DFT-r2SCAN gives MnAl₂Te₄ in I4̄2m, No. 121 a cell volume V (14 atoms) of 446.8 Å³ and a volume per atom of 31.91 Å³.

DFT-PBEsol predicts that CuAu-ordered GaAlAs₂ in P4̄m2, No. 115 has a volume of the unit cell of 91.24 Å³ and a number of formula units Z of 1.

TM predicts that SrMgPdSi2 in F222 has a volume of the conventional unit cell (Z = 4) of 385.9 Å³ and a volume per atom of 19.29 Å³.

DFT-PBEsol gives Cr₃Au₅ in Cmmm, No. 65 (remark: not the ground state) a cell volume V (16 atoms) of 261.2 Å³ and a volume per atom of 16.32 Å³.

DFT-r2SCAN predicts that MgSc₂O in R3m, No. 160 has a unit cell volume (hexagonal axes, 12 atoms) of 208.6 Å³ and a volume per atom of 17.39 Å³.

DFT-r2SCAN gives lithium cadmium borate in P1̄, No. 2 a unit cell volume of 131.4 Å³ and a number of atoms in the cell of 12.

DFT-r2SCAN predicts that K₂CmF₆ in Immm, No. 71 has a unit-cell volume of 300.6 Å³, a number of atoms in the cell of 18 and a volume per atom of 16.70 Å³.

DFT-r2SCAN predicts that Rb₃PuF₇ in Cm, No. 8 has a cell volume V (22 atoms) of 467.9 Å³ and a volume per atom of 21.27 Å³.

DFT-r2SCAN predicts that NaFe₂Al₃O₉ in P3̄, No. 147 has a unit-cell volume of 287.1 Å³ and a number of atoms in the cell of 30.

DFT-r2SCAN gives Sr₁₅Co₂Sc₂Ti₆O₃₅ in P1̄, No. 2 a cell volume V of 776.4 Å³ and a number of atoms in the cell of 60.

revPBE+D3 gives CrCl3 in C2/m (remark: D3 may have made this false) a volume of the unit cell (16 atoms) of 343.5 Å³ and a volume per atom of 21.47 Å³.

revPBE+D3 gives sylvite (muriate of potash) a conventional cell volume of 252.7 Å³, a number of formula units Z of 4 and a volume per atom of 31.59 Å³.